[r2SCAN+rVV10] Y₈PdTe₄Se₃ (R-3m): cell volume V (hexagonal axes, 48 atoms) = 1277 Å³
[r2SCAN+U] CsCuMnF₆ (C2/c): cell volume V (Z = 4) = 561.6 Å³
[r2SCAN] Mn₄PdNi (Amm2): cell volume V = 134.2 Å³, number of atoms in the cell = 12
[HISS] ordered Ge₀.₅Si₂.₅C (I-4): cell volume V (16 atoms) = 231.3 Å³
[rVV10] WO₂Cl₂ (Cmcm): cell volume V = 417.7 Å³, number of formula units Z = 4
[PBEsol] In₂AlN₂As (Imm2): cell volume V (12 atoms) = 205.0 Å³
[PBEsol] LiLuS2 (I41/amd): cell volume V = 300.3 Å³, number of atoms in the cell = 16
[PBEsol] V₂WCr₂ (R-3m): cell volume V (hexagonal axes) = 191.1 Å³, number of atoms in the cell = 15
[SevenNet-l3i5 (machine-learned potential)] NaRuF6 (R-3) (remark: doubtful: it relaxed to a cell whose proportions differ from the given one's by over 8%): cell volume V (hexagonal axes, 24 atoms) = 409.6 Å³
[r2SCAN] MnFe3S4 (P-42m): cell volume V (8 atoms) = 156.5 Å³
[r2SCAN] Pt5Sn (C2/m): cell volume V (12 atoms) = 191.7 Å³
[r2SCAN] CaNi₂Ge₂ (I4/mmm): cell volume V (10 atoms) = 163.6 Å³
[PBE] Ti₃Cu (Pm-3m): cell volume V (Z = 1) = 62.88 Å³
[PBE] Ti3VSi3Ge (Pm): cell volume V = 118.7 Å³, number of atoms in the cell = 8
[r2SCAN] Cs4Mg2PbSn (Amm2): cell volume V (16 atoms) = 776.8 Å³
[r2SCAN+D4] ordered LiI₀.₅Br₀.₅ (P3m1): cell volume V (4 atoms) = 106.3 Å³, volume per atom = 26.57 Å³
[r2SCAN] Mg₂ScNbO₆ (R3): cell volume V (hexagonal axes, 30 atoms) = 328.2 Å³
[r2SCAN+rVV10] LiBiSe₂ (Fd-3m): cell volume V (Z = 16) = 1530 Å³
[PET-MAD-S 1.6 (machine-learned potential)] Hg₄ZnTe₅ (R3m): cell volume V (hexagonal axes) = 1023 Å³, number of formula units Z = 3, volume per atom = 34.10 Å³
[Tersoff (force field)] zinc-blende GaAs (F-43m): cell volume V (Z = 4) = 180.6 Å³, volume per atom = 22.58 Å³
[HSE06] Ti₂ON₂ (C2/c): cell volume V = 204.6 Å³, number of atoms in the cell = 20
[GFN1-xTB (tight binding)] R8 Ge (R-3): cell volume V (hexagonal axes, 24 atoms) = 538.2 Å³
[PBEsol] V₃BC (Cmcm): cell volume V = 197.6 Å³, number of formula units Z = 4
[r2SCAN] PbHgSe₂ (R-3m): cell volume V (hexagonal axes) = 317.6 Å³, number of atoms in the cell = 12, volume per atom = 26.46 Å³